Simulation summary

MS0 gives SrCaRh2Sn2 (Imma) (remark: doubtful: it includes the strain energy of another functional's geometry) a formation energy referenced to the P4/nmm phases of SrRhSn and CaRhSn of 4.654 meV/atom.